| formula | theory | remark | result |
|---|---|---|---|
| Hf-Sc-Si-O-N glass (cation ratio Hf:Sc:Si = 82:12:6, N/(N+O) = 0.3) | r2SCAN+rVV10 | a learned potential made the glass | Born effective charge averaged over Hf atoms 4.87 e; Born effective charge averaged over N atoms -3.17 e; Born effective charge averaged over O atoms -2.60 e; Born effective charge averaged over Sc atoms 3.89 e; Born effective charge averaged over Si atoms 3.46 e |
| SiNaLiOx glass (Si:Na:Li = 50:35:15) | r2SCAN+rVV10 | a learned potential made the glass | Born effective charge averaged over Li atoms 1.00 e; Born effective charge averaged over Na atoms 1.06 e; Born effective charge averaged over O atoms -1.59 e; Born effective charge averaged over Si atoms 2.92 e |
| tin hafnium oxide glass (Sn0.8Hf0.2O2) | r2SCAN+rVV10 | a learned potential made the glass | Born effective charge averaged over Hf atoms 4.92 e; Born effective charge averaged over O atoms -2.15 e; Born effective charge averaged over Sn atoms 4.15 e |
| amorphous Ta55Al45 oxide | r2SCAN+rVV10 | a learned potential made the glass | Born effective charge averaged over Al atoms 3.17 e; Born effective charge averaged over O atoms -2.19 e; Born effective charge averaged over Ta atoms 5.58 e |
| tantalum aluminum oxide glass (Al/(Ta+Al) = 0.06) | r2SCAN+rVV10 | a learned potential made the glass | Born effective charge averaged over Al atoms 3.33 e; Born effective charge averaged over O atoms -2.49 e; Born effective charge averaged over Ta atoms 6.24 e |
| ZnMgZrOx glass (Zn:Mg:Zr = 74:15:11) | r2SCAN+rVV10 | a learned potential made the glass | Born effective charge averaged over Mg atoms 2.03 e; Born effective charge averaged over O atoms -2.14 e; Born effective charge averaged over Zn atoms 2.07 e; Born effective charge averaged over Zr atoms 4.87 e |
| SnZnWOx glass (Sn:Zn:W = 52:35:13) | r2SCAN+rVV10 | a learned potential made the glass | Born effective charge averaged over O atoms -2.09 e; Born effective charge averaged over Sn atoms 4.18 e; Born effective charge averaged over W atoms 5.77 e; Born effective charge averaged over Zn atoms 2.30 e |
| SiMgYOx glass (Si:Mg:Y = 50:27:23) | r2SCAN+rVV10 | a learned potential made the glass | Born effective charge averaged over Mg atoms 2.07 e; Born effective charge averaged over O atoms -1.83 e; Born effective charge averaged over Si atoms 3.12 e; Born effective charge averaged over Y atoms 3.60 e |
| LaHfAlOx glass (La:Hf:Al = 49:31:20) | r2SCAN+rVV10 | a learned potential made the glass | Born effective charge averaged over Al atoms 2.75 e; Born effective charge averaged over Hf atoms 4.68 e; Born effective charge averaged over La atoms 4.13 e; Born effective charge averaged over O atoms -2.44 e |
| ZnGaSiOx glass (Zn:Ga:Si = 58:24:18) | r2SCAN+rVV10 | a learned potential made the glass | Born effective charge averaged over Ga atoms 2.81 e; Born effective charge averaged over O atoms -1.89 e; Born effective charge averaged over Si atoms 3.14 e; Born effective charge averaged over Zn atoms 2.10 e |
| amorphous Ta52Ti21Nb7Te20 oxide | r2SCAN+rVV10 | a learned potential made the glass | Born effective charge averaged over Nb atoms 6.01 e; Born effective charge averaged over O atoms -2.53 e; Born effective charge averaged over Ta atoms 6.49 e; Born effective charge averaged over Te atoms 4.48 e; Born effective charge averaged over Ti atoms 5.06 e |
| As–Te–Se glass (38 at.% As, 26 at.% Te and 36 at.% Se) | r2SCAN+rVV10 | a learned potential made the glass | Born effective charge averaged over As atoms 1.45 e; Born effective charge averaged over Se atoms -1.32 e; Born effective charge averaged over Te atoms -0.38 e |